barium copper nitride (BaCuN) (C2/c) by r2SCAN, quasi-harmonic to first order -> mean linear thermal expansion coefficient at 300 K from r2SCAN 12.1 ppm/K, r2SCAN average linear TEC in the range 300–1000 K 12.87 ppm/K, r2SCAN-calculated mean Grüneisen constant at 300 K 1.17, r2SCAN thermal pressure coefficient at 300 K 2.06 MPa/K